Calculated properties

r2SCAN with HSE06 band edges gives the point defect La_Ca in CaGeO₃ wollastonite (space group #2) (site 2i at 0.26 0.43 0.71) a (+/0) CTL above the VBM of 4.31 eV.
hybrid DFT (HSE06) predicts that the point defect Oᵢ in Gd2S3-type Y₂O₃ (remark: further charges may be stable) has a (0/2-) CTL above the VBM of 1.69 eV and a (0/2-) CTL below the CBM of 2.59 eV.
DD-RSH-CAM gives interstitial H in ZnSc2O4 (space group Fd-3m) a (+/-) CTL above the VBM of 5.19 eV and a (+/-) CTL below the CBM of 1.22 eV.
hybrid DFT (HSE06) gives V on U's site in UO2Cl2 (space group Pnma) a (+/0) CTL above the VBM of 1.68 eV, a (+/0) CTL below the CBM of 1.75 eV, a (0/-) CTL above the VBM of 1.77 eV and a (0/-) CTL below the CBM of 1.66 eV.
hybrid DFT (HSE06) predicts that the point defect C_O in ferroelectric LiNbO₃ (space group #161) (remark: further charges may be stable) has a (4+/2-) CTL above the VBM of 3.50 eV and a (4+/2-) CTL below the CBM of 1.63 eV.
DD-RSH-CAM predicts that the point defect F_Te in Ga₂Te₃ (space group #9) (site 4a at 0.13 0.42 0.36) has a (+/-) CTL above the VBM of 0.73 eV and a (+/-) CTL below the CBM of 0.76 eV.
hybrid DFT (HSE06) predicts that the point defect Cl_O in Y₂MoO₃(SeO₃)₃ (space group #2) (site 2i at 0.21 0.17 0.95) has a (+/0) CTL above the VBM of 2.36 eV and a (+/0) CTL below the CBM of 1.83 eV.
hybrid DFT (HSE06) predicts that N on O's site in Ba2LaTaO6 (space group C2/m) (site 8j at 0.04 0.27 0.31) (remark: further charges may be stable) has a (3+/2+) CTL above the VBM of 1.39 eV, a (3+/2+) CTL below the CBM of 3.70 eV, a (2+/+) CTL above the VBM of 1.96 eV, a (2+/+) CTL below the CBM of 3.14 eV, a (+/-) CTL above the VBM of 2.11 eV and a (+/-) CTL below the CBM of 2.99 eV.
r2SCAN with HSE06 band edges predicts that the point defect Cl_O in Mg₅(BO₃)₃F (space group #62) (site 8d at 0.01 0.14 0.81) has a (+/-) CTL above the VBM of 5.11 eV and a (+/-) CTL below the CBM of 2.15 eV.
hybrid DFT (HSE06) predicts that the point defect Cl_O in kyanite-type Al₂GeO₅ (site 2i at 0.05 0.29 0.06) has a (+/-) CTL above the VBM of 4.42 eV and a (+/-) CTL below the CBM of 1.62 eV.
r2SCAN with HSE06 band edges gives C on N's site in Mg4P6N12S (space group I-43m) a (+/0) CTL above the VBM of 0.88 eV, a (+/0) CTL below the CBM of 5.48 eV, a (0/-) CTL above the VBM of 2.69 eV and a (0/-) CTL below the CBM of 3.67 eV.
DD-RSH-CAM gives the point defect Seᵢ in wurtzite MgSe (space group #186) a (2+/+) CTL above the VBM of 0.98 eV, a (2+/+) CTL below the CBM of 3.65 eV, a (+/0) CTL above the VBM of 1.11 eV, a (+/0) CTL below the CBM of 3.52 eV, a (0/2-) CTL above the VBM of 3.40 eV and a (0/2-) CTL below the CBM of 1.23 eV.
hybrid DFT (HSE06) predicts that Ge on Hg's site in Hg2Ge2AsP3 (space group C2) has a (2+/+) CTL above the VBM of 0.49 eV, a (2+/+) CTL below the CBM of 0.00 eV, a (+/0) CTL above the VBM of 0.49 eV and a (+/0) CTL below the CBM of 0.00 eV.
r2SCAN with HSE06 band edges gives As on Se's site in ScSe2 (space group C2/m) (site 4i at 0.46 0 0.79) a (+/0) CTL above the VBM of 0.08 eV, a (+/0) CTL below the CBM of 0.82 eV, a (0/-) CTL above the VBM of 0.59 eV and a (0/-) CTL below the CBM of 0.31 eV.
DFT (r2SCAN) gives the B_Be–Li_Be complex in alpha-BeO a (+/0) CTL above the VBM of -0.16 eV and a (0/2-) CTL above the VBM of 7.16 eV.
hybrid DFT (HSE06) gives the point defect P_Si in ZrSiO₄ (space group #141) (remark: some electrons of P_Si(-3) may be the host's own) a (-/3-) CTL above the VBM of 6.22 eV and a (-/3-) CTL below the CBM of 0.23 eV.
hybrid DFT (HSE06) predicts that Ba on Cs's site in CsNO2 (space group P3121) (remark: further charges may be stable) has a (+/0) CTL above the VBM of 3.47 eV and a (+/0) CTL below the CBM of 0.83 eV.
hybrid DFT (HSE06) predicts that interstitial H in SrMg3TiN4 (space group I41/a) has a (+/-) CTL above the VBM of 2.36 eV and a (+/-) CTL below the CBM of 1.23 eV.
DD-RSH-CAM gives the point defect In_Sn in Ga₄SnO₇ (space group #31) a (+/0) CTL above the VBM of 1.68 eV, a (+/0) CTL below the CBM of 3.49 eV, a (0/-) CTL above the VBM of 3.07 eV and a (0/-) CTL below the CBM of 2.10 eV.
DFT (r2SCAN) predicts that the B_Al–Li_Al complex in AlN has a (0/-) CTL above the VBM of 0.75 eV and a (-/2-) CTL above the VBM of 1.56 eV.
r2SCAN with HSE06 band edges predicts that the point defect Yᵢ in LuY₃O₆ (space group #5) (remark: further charges may be stable) has a (-/2-) CTL above the VBM of 5.13 eV and a (-/2-) CTL below the CBM of 0.47 eV.
DD-RSH-CAM gives Se on Mo's site in W7MoSe16 (space group P-6m2) a (+/0) CTL above the VBM of 0.10 eV, a (+/0) CTL below the CBM of 1.37 eV, a (0/-) CTL above the VBM of 0.96 eV and a (0/-) CTL below the CBM of 0.52 eV.
r2SCAN with HSE06 band edges gives F on O's site in SrCa2O3 (space group P-3m1) (site 1b at 0 0 0.5) a (+/0) CTL above the VBM of 4.97 eV and a (+/0) CTL below the CBM of 0.03 eV.
hybrid DFT (HSE06) predicts that the point defect N_O in Y₃ScO₆ (space group #206) (remark: further charges may be stable) has a (3+/2+) CTL above the VBM of 1.35 eV, a (3+/2+) CTL below the CBM of 4.01 eV, a (2+/0) CTL above the VBM of 1.71 eV, a (2+/0) CTL below the CBM of 3.66 eV, a (0/-) CTL above the VBM of 2.37 eV and a (0/-) CTL below the CBM of 2.99 eV.